crystal  space group  theory  remark  result
triclinic As1 Br1 Cl2  P1  PET-OMat-S+D3(BJ) (machine-learned potential)  without LO-TO splitting  top zone-centre optical mode 343 cm-1
cubic Br12 Ge3 In1 Rb4  Im-3m  r2SCAN+rVV10  -  shortest Ge–Br bond length 2.71 angstrom; shortest In–Br bond length 2.78 angstrom; shortest Rb–Br bond length 3.88 angstrom
orthorhombic B6 V5(001) slab  Pmma  r²SCAN  -  surface energy per unit area 3.9 J/m²
hexagonal As1 Pd1 Ti1  P-62m  r²SCAN  -  average atomic basin volume of titanium from Bader analysis 11.1 Å³; average atomic basin volume of palladium from Bader analysis 17.4 Å³; average atomic basin volume of arsenic from Bader analysis 18.9 Å³